r2SCAN+U+rVV10 gives KCdCrCl6 [P-31c] a n(K 3p) per atom summed over filled states of 6.0, a band center ε_3p − E_VBM of occupied K states of -11.22 eV, a n(Cd 4d) per atom summed over filled states of 10, a band center ε_4d − E_VBM of occupied Cd states of -6.44 eV, a n(Cr 3d) per atom summed over filled states of 4.4 and a band center ε_3d − E_VBM of occupied Cr states of -1.83 eV.
r2SCAN+D3(BJ) predicts that the (010) surface plane of InAl3As3Sb [Cm] (10.4-Å-thick slab) has a valence band maximum below the vacuum level of 5.39 eV.
r2SCAN gives the (211) surface plane of ZnNi2O4 [I41/a] a surface energy γ of 1.41 J/m^2.
r2SCAN predicts that WMnCoIr [Pmmm] has a local magnetic moment on W of -0.45 μ_B, a local magnetic moment on Mn of 2.75 μ_B, a local magnetic moment on Co of -1.29 μ_B and a local magnetic moment on Ir of -0.06 μ_B.